First-principles data

According to r2SCAN+rVV10, InV4Te8 (F-43m) has an energy above hull of 30 meV/atom, a cohesive energy of 3.78 eV/atom, a states at Fermi level of 0.07 per eV per atom, an unenhanced Sommerfeld coefficient of 2.1 mJ/(mol K²), a density of 6.26 g/cm³ and a formation energy with spin-orbit coupling of -0.510 eV/atom.